{"formula": "Ga2SiSe", "sg": "I-42d", "xc": "r²SCAN", "rate of change of the band gap with pressure [meV/GPa]": 26.0, "calculated hydrostatic deformation potential of the gap (dE_g/dlnV) [eV]": -1.66, "calculated change in the smallest direct energy gap per unit volumetric strain [eV]": -5.95, "bulk modulus −V(∂P/∂V) [GPa]": 63.9}
{"formula": "C24H19NO5S", "sg": "P1", "xc": "r²SCAN+rVV10", "rate of change of the band gap with pressure [meV/GPa]": -96.9, "calculated hydrostatic deformation potential of the gap (dE_g/dlnV) [eV]": 1.23, "calculated change in the smallest direct energy gap per unit volumetric strain [eV]": 0.30, "bulk modulus −V(∂P/∂V) [GPa]": 12.7}
{"formula": "CuScOSe", "sg": "P4/nmm", "xc": "r²SCAN", "rate of change of the band gap with pressure [meV/GPa]": 30.0, "calculated hydrostatic deformation potential of the gap (dE_g/dlnV) [eV]": -2.98, "calculated change in the smallest direct energy gap per unit volumetric strain [eV]": -4.69, "bulk modulus −V(∂P/∂V) [GPa]": 99.1}
{"formula": "C17H11NdO11", "sg": "P-1", "xc": "r²SCAN+rVV10", "remark": "4f levels left out", "rate of change of the band gap with pressure [meV/GPa]": -58.4, "calculated hydrostatic deformation potential of the gap (dE_g/dlnV) [eV]": 0.89, "calculated change in the smallest direct energy gap per unit volumetric strain [eV]": 0.65, "bulk modulus −V(∂P/∂V) [GPa]": 15.2}
{"formula": "BaLaMgNbO6", "sg": "F-43m", "xc": "r²SCAN", "rate of change of the band gap with pressure [meV/GPa]": 21.0, "calculated hydrostatic deformation potential of the gap (dE_g/dlnV) [eV]": -3.26, "calculated change in the smallest direct energy gap per unit volumetric strain [eV]": -3.28, "bulk modulus −V(∂P/∂V) [GPa]": 155}
{"formula": "BiCu2O2(PO4)", "sg": "Pnma", "xc": "r²SCAN", "rate of change of the band gap with pressure [meV/GPa]": 5.3, "calculated hydrostatic deformation potential of the gap (dE_g/dlnV) [eV]": -0.56, "calculated change in the smallest direct energy gap per unit volumetric strain [eV]": -0.49, "logarithmic volume derivative of the magnetic moment": 0.00, "bulk modulus −V(∂P/∂V) [GPa]": 105}
{"formula": "Ba2Cu2ZrS5", "sg": "C2/m", "xc": "r²SCAN", "rate of change of the band gap with pressure [meV/GPa]": -36.5, "calculated hydrostatic deformation potential of the gap (dE_g/dlnV) [eV]": 2.18, "calculated change in the smallest direct energy gap per unit volumetric strain [eV]": 1.70, "bulk modulus −V(∂P/∂V) [GPa]": 59.6}
{"formula": "pseudobrookite MgTi2O5", "experiment": "bulk modulus 165 GPa (karrooite (pseudobrookite type), ordered cations, K' fixed at 4, high-pressure X-ray diffraction)", "xc": "r²SCAN", "rate of change of the band gap with pressure [meV/GPa]": 8.5, "calculated hydrostatic deformation potential of the gap (dE_g/dlnV) [eV]": -1.49, "calculated change in the smallest direct energy gap per unit volumetric strain [eV]": -1.64, "bulk modulus −V(∂P/∂V) [GPa]": 176}
{"formula": "YAg2BiSe4", "sg": "P2/m", "xc": "r²SCAN", "rate of change of the band gap with pressure [meV/GPa]": -26.8, "calculated hydrostatic deformation potential of the gap (dE_g/dlnV) [eV]": 1.62, "calculated change in the smallest direct energy gap per unit volumetric strain [eV]": 0.13, "bulk modulus −V(∂P/∂V) [GPa]": 60.2}
{"formula": "LiCuGa2Te4", "sg": "I-4", "xc": "r²SCAN+rVV10", "rate of change of the band gap with pressure [meV/GPa]": 51.7, "calculated hydrostatic deformation potential of the gap (dE_g/dlnV) [eV]": -2.26, "calculated change in the smallest direct energy gap per unit volumetric strain [eV]": -4.40, "bulk modulus −V(∂P/∂V) [GPa]": 43.6}
{"formula": "La3GaO6", "sg": "Cmc2_1", "xc": "r²SCAN", "rate of change of the band gap with pressure [meV/GPa]": 25.5, "calculated hydrostatic deformation potential of the gap (dE_g/dlnV) [eV]": -3.15, "bulk modulus −V(∂P/∂V) [GPa]": 123}
{"formula": "BiSc2IrO8", "sg": "Cmmm", "xc": "r²SCAN", "rate of change of the band gap with pressure [meV/GPa]": 0.6, "calculated hydrostatic deformation potential of the gap (dE_g/dlnV) [eV]": -0.11, "calculated change in the smallest direct energy gap per unit volumetric strain [eV]": 0.03, "logarithmic volume derivative of the magnetic moment": 0.26, "bulk modulus −V(∂P/∂V) [GPa]": 176}